First-principles data

LDA predicts that monoclinic LuNbSe4 (C2/c, #15) has an average DOS within approximately ±0.4 eV of the Fermi level of 0.163 states/eV per atom.
rSCAN predicts that 1T-niobium ditelluride (P-3m1, #164) has an average DOS within approximately ±0.4 eV of the Fermi level of 0.579 states/eV per atom.
LAK gives orthorhombic ScPdAg (Fmm2, #42) an average DOS within approximately ±0.4 eV of the Fermi level of 0.503 states/eV per atom.
LDA predicts that Ta2MoN3 (P-62m) has an average DOS within approximately ±0.4 eV of the Fermi level of 0.561 states/eV per atom.
r2SCAN predicts that orthorhombic Ti6CdCu2 (Fmmm, #69) has an average DOS within approximately ±0.4 eV of the Fermi level of 0.877 states/eV per atom and a Γ-point frequency of the computational cell's topmost phonon branch of 303.1 cm-1.
HSE06 gives Zn incorporated on the In sublattice (Zn_In) in tetragonal Rh3In (I4/mmm, #139) (substitution level 1/8) an average DOS within approximately ±0.4 eV of the Fermi level of 0.533 states/eV per atom.
LDA gives CaAgTl2Al (F222) an average DOS within approximately ±0.4 eV of the Fermi level of 0.376 states/eV per atom.
HSE12 gives trigonal V2W3C2N3 (P3m1, #156) an average DOS within approximately ±0.4 eV of the Fermi level of 0.132 states/eV per atom.
HSE06 gives Ge incorporated on the Sn sublattice (Ge_Sn) in monoclinic Au7AgIn2Sn2 (C2/m, #12) (substitution level 1/4) an average DOS within approximately ±0.4 eV of the Fermi level of 0.300 states/eV per atom.
vdW-DF gives monoclinic Ti2Si2O7 (C2/m, #12) ([010] axis strained uniaxially by +1.5%) an average DOS within approximately ±0.4 eV of the Fermi level of 0.443 states/eV per atom, a spin polarisation near the Fermi level of 90.45 % and a maximum site-projected spin moment of 0.908 μB.
r2SCAN predicts that Pd substituting for Ni in Pt2Ni2GeSi (P4mm) (1 in 8) has an average DOS within approximately ±0.4 eV of the Fermi level of 0.196 states/eV per atom.
LAK predicts that V2SiGe (P21) has an average DOS within approximately ±0.4 eV of the Fermi level of 0.527 states/eV per atom.